Within r²SCAN, Rb2SCl4I2 (space group I4/mmm) is found to have a conventional cell volume of 579.1 Å³, a number of atoms in the cell of 18 and a volume per atom of 32.17 Å³. Within PBE, rhombohedral PdCo (space group R-3m) (remark: not the ground state) is found to have a conventional cell volume (hexagonal axes, Z = 3) of 80.61 Å³ and a volume per atom of 13.43 Å³. Within r²SCAN, cubic PbNbO3 (space group Pm-3m) is found to have a unit cell volume of 66.85 Å³ and a number of formula units Z of 1. orthorhombic CaFe2Si2 (space group Fmmm) was studied in PET-OMat-S (machine-learned potential), where its volume of the conventional unit cell equals 307.8 Å³, its number of atoms in the cell equals 20 and its volume per atom equals 15.39 Å³. Within r²SCAN, PtAl4 (space group Ccce) is found to have a unit-cell volume (Z = 4) of 349.9 Å³. Within PET-OMat-S (machine-learned potential), rhombohedral LuHfN2 (space group R-3m) is found to have a cell volume (hexagonal axes) of 148.7 Å³ and a number of atoms in the cell of 12. B1 SrS was studied in PET-OMat-S (machine-learned potential), where its cell volume equals 222.8 Å³ and its number of atoms in the cell equals 8. Within r²SCAN, monoclinic Mg3Ag2Au4 (space group C2/c) is found to have a volume of the conventional unit cell (36 atoms) of 632.2 Å³ and a volume per atom of 17.56 Å³. Within r²SCAN+rVV10, KLiCdS2 (space group P2/m) is found to have a conventional cell volume of 228.2 Å³, a number of formula units Z of 2 and a volume per atom of 22.82 Å³. Within r²SCAN+rVV10, hexagonal K3As (space group P6_3/mmc) is found to have a unit-cell volume (Z = 2) of 290.9 Å³ and a volume per atom of 36.36 Å³. orthorhombic Mo2CoNi (space group Pmmm) was studied in LDA, where its volume of the conventional unit cell (Z = 1) equals 49.39 Å³. tetragonal CaLaZn (space group I4mm) was studied in r²SCAN, where its unit cell volume (6 atoms) equals 183.9 Å³. orthorhombic Sc2Te2Se (space group Fddd) was studied in r²SCAN+rVV10, where its unit cell volume (80 atoms) equals 2218 Å³. orthorhombic Tl2ZnTe2 (space group Ibam) was studied in r²SCAN+rVV10, where its conventional cell volume (Z = 4) equals 658.4 Å³ and its volume per atom equals 32.92 Å³. Within mBEEF, Cs2NaMoF6 (space group Fm-3m) is found to have a unit cell volume of 712.5 Å³, a number of formula units Z of 4 and a volume per atom of 17.81 Å³. Within PBEsol, monoclinic NaLiMn3O6 (space group C2) is found to have a volume of the unit cell (22 atoms) of 230.0 Å³. WZ AlAs was studied in MACE-MPA-0+D3(BJ) (machine-learned potential), where its conventional cell volume equals 91.60 Å³ and its number of atoms in the cell equals 4. Mg2Sn3GeO6 (space group Cm) was studied in PBEsol, where its unit-cell volume equals 391.5 Å³, its number of formula units Z equals 2 and its volume per atom equals 16.31 Å³. Within PBEsol, tetragonal Fe8Co2AlSn (space group I4/mmm) is found to have a cell volume (Z = 2) of 280.0 Å³ and a volume per atom of 11.67 Å³. Within PET-OMat-S (machine-learned potential), Cd5SeTe4 (space group Imm2) is found to have a unit-cell volume of 699.5 Å³ and a number of formula units Z of 2. Within MACE-MPA-0 (machine-learned potential), orthorhombic Ce2Li2O2TeS (space group Imma) is found to have a cell volume V (32 atoms) of 603.1 Å³. Within AM05, CaIn2PbCl6 (space group R3) is found to have a conventional cell volume (hexagonal axes) of 963.5 Å³ and a number of formula units Z of 3. Within r²SCAN, TaRu5CoAl5 (space group I-4m2) is found to have a volume of the unit cell of 321.9 Å³ and a number of atoms in the cell of 24. Within r²SCAN+rVV10, monoclinic ordered AgTe0.5S1.5 (space group Cc) is found to have a unit cell volume of 541.7 Å³ and a number of atoms in the cell of 24.